GGA-PBEsol run on KNaTe (P4/nmm) (remark: doubtful) finished: linear thermal expansion coefficient parallel to the c axis at 300 K = 16.00 ppm/K
GGA-PBEsol run on hcp Mg (P63/mmc), at 1 GPa (remark: doubtful) finished: linear thermal expansion coefficient parallel to the c axis at 300 K = 24.97 ppm/K; vs experimental value: Mg (P63/mmc) at ambient pressure: linear thermal expansion coefficient = 26 10⁻⁶/K (along c, 293 K)